First-principles data

r2SCAN+rVV10 run on CsLiThS3 [Cmcm] finished: electrons per atom (filled shells, Cs 5p) = 6.0, band centre from the valence band top (filled shells, Cs 5p) = -7.07 eV, electrons per atom (filled shells, Th 6d) = 2.3, electrons per atom (filled shells, Th 5f) = 0.7, band centre from the valence band top (filled shells, Th 5f) = -0.69 eV, electrons per atom (filled shells, S 3p) = 4.9
r2SCAN+U run on Ag5Cu3F12 [P-62m] finished: electrons per atom (filled shells, Ag 4d) = 9.8, band centre from the Fermi level (filled shells, Ag 4d) = -1.14 eV, electrons per atom (filled shells, Cu 3d) = 9.1, band centre from the Fermi level (filled shells, Cu 3d) = -3.61 eV, electrons per atom (filled shells, F 2p) = 5.7, band centre from the Fermi level (filled shells, F 2p) = -3.90 eV
r²SCAN run on K2Au [I4/mcm] finished: electrons per atom (filled shells, K 3p) = 6.0, band centre from the Fermi level (filled shells, K 3p) = -15.81 eV, electrons per atom (filled shells, Au 5d) = 9.9, band centre from the Fermi level (filled shells, Au 5d) = -3.96 eV
r2SCAN+rVV10 run on RbBiZnSe3 [P21/m] finished: electrons per atom (filled shells, Rb 4p) = 6.0, band centre from the valence band top (filled shells, Rb 4p) = -10.56 eV, electrons per atom (filled shells, Bi 6s) = 2.0, band centre from the valence band top (filled shells, Bi 6s) = -9.83 eV, electrons per atom (filled shells, Bi 6p) = 2.3, electrons per atom (filled shells, Zn 3d) = 10
r²SCAN run on La11Cu4Al9 [Cmmm] finished: electrons per atom (filled shells, Al 3p) = 2.1, band centre from the Fermi level (filled shells, Al 3p) = -1.65 eV
r²SCAN run on La12Ni6P [Im-3] finished: electrons per atom (filled shells, La 5d) = 2.3, band centre from the Fermi level (filled shells, La 5d) = -1.70 eV, electrons per atom (filled shells, La 4f) = 0.2, band centre from the Fermi level (filled shells, La 4f) = -1.49 eV, electrons per atom (filled shells, Ni 3d) = 8.8, band centre from the Fermi level (filled shells, Ni 3d) = -2.17 eV
r2SCAN+rVV10 run on LaScAs [P4/nmm] finished: electrons per atom (filled shells, La 5d) = 2.2, band centre from the Fermi level (filled shells, La 5d) = -1.98 eV, electrons per atom (filled shells, La 4f) = 0.1, band centre from the Fermi level (filled shells, La 4f) = -1.71 eV, electrons per atom (filled shells, Sc 3d) = 1.9, band centre from the Fermi level (filled shells, Sc 3d) = -1.46 eV
r²SCAN run on Y3RhIr2ZnIn2 [Amm2] finished: electrons per atom (filled shells, Y 4d) = 2.1, band centre from the Fermi level (filled shells, Y 4d) = -2.62 eV, electrons per atom (filled shells, Rh 4d) = 8.6, band centre from the Fermi level (filled shells, Rh 4d) = -2.27 eV, electrons per atom (filled shells, Ir 5d) = 8.2, band centre from the Fermi level (filled shells, Ir 5d) = -2.39 eV
r2SCAN+rVV10 run on Ce2PbAt2 [P-3m1] finished: electrons per atom (filled shells, Ce 5d) = 1.8, band centre from the valence band top (filled shells, Ce 5d) = -1.92 eV, electrons per atom (filled shells, Ce 4f) = 1.2, band centre from the valence band top (filled shells, Ce 4f) = -0.08 eV, electrons per atom (filled shells, Pb 6s) = 1.5, band centre from the valence band top (filled shells, Pb 6s) = -7.71 eV
r2SCAN+rVV10 run on In3PaSn2Te6 [C2/m] finished: electrons per atom (filled shells, In 5s) = 1.8, band centre from the valence band top (filled shells, In 5s) = -3.65 eV, electrons per atom (filled shells, In 5p) = 1.2, electrons per atom (filled shells, Pa 6d) = 2.9, electrons per atom (filled shells, Pa 5f) = 1.6, band centre from the valence band top (filled shells, Pa 5f) = -1.38 eV
r²SCAN run on LaAc(BO3)2 [C2/c] finished: electrons per atom (filled shells, La 5d) = 1.1, band centre from the valence band top (filled shells, La 5d) = -3.04 eV, electrons per atom (filled shells, La 4f) = 0.2, band centre from the valence band top (filled shells, La 4f) = -1.90 eV, electrons per atom (filled shells, Ac 6d) = 1.0, band centre from the valence band top (filled shells, Ac 6d) = -2.75 eV
r2SCAN+U run on YbNi2F8 [C2] finished: electrons per atom (filled shells, Yb 5d) = 0.9, band centre from the valence band top (filled shells, Yb 5d) = -3.72 eV, electrons per atom (filled shells, Yb 4f) = 13, band centre from the valence band top (filled shells, Yb 4f) = -1.11 eV, electrons per atom (filled shells, Ni 3d) = 8.0, band centre from the valence band top (filled shells, Ni 3d) = -2.80 eV
r²SCAN run on LaNb2Fe9 [R-3m] finished: electrons per atom (filled shells, La 5d) = 2.8, band centre from the Fermi level (filled shells, La 5d) = -2.64 eV, electrons per atom (filled shells, La 4f) = 0.3, band centre from the Fermi level (filled shells, La 4f) = -1.66 eV, electrons per atom (filled shells, Nb 4d) = 4.3, band centre from the Fermi level (filled shells, Nb 4d) = -2.53 eV
r²SCAN run on HfNiRhPt [Pmmm] finished: electrons per atom (filled shells, Hf 5d) = 3.0, band centre from the Fermi level (filled shells, Hf 5d) = -3.38 eV, electrons per atom (filled shells, Ni 3d) = 8.8, band centre from the Fermi level (filled shells, Ni 3d) = -1.81 eV, electrons per atom (filled shells, Rh 4d) = 8.3, band centre from the Fermi level (filled shells, Rh 4d) = -2.74 eV
r²SCAN run on La2Zn3Si6 [Cmcm] finished: electrons per atom (filled shells, La 5d) = 2.5, band centre from the Fermi level (filled shells, La 5d) = -3.12 eV, electrons per atom (filled shells, La 4f) = 0.2, band centre from the Fermi level (filled shells, La 4f) = -1.83 eV, electrons per atom (filled shells, Zn 3d) = 9.9, band centre from the Fermi level (filled shells, Zn 3d) = -7.92 eV
r2SCAN+rVV10 run on CeTe2Br2 [C2/m] finished: electrons per atom (filled shells, Ce 5d) = 2.0, electrons per atom (filled shells, Ce 4f) = 1.1, band centre from the valence band top (filled shells, Ce 4f) = -0.70 eV, electrons per atom (filled shells, Te 5s) = 1.8, band centre from the valence band top (filled shells, Te 5s) = -10.72 eV, electrons per atom (filled shells, Te 5p) = 4.1